First-principles data

1. orthorhombic CrU2N3 in Immm, #71: r2SCAN worst-axis ρ_0λ 37.4 ×10⁻¹⁶ Ω m²
2. orthorhombic NpRhIr2B2 in Cmmm, #65: r2SCAN worst-axis ρ_0λ 28.9 ×10⁻¹⁶ Ω m², degree of spin polarization of the current -9 %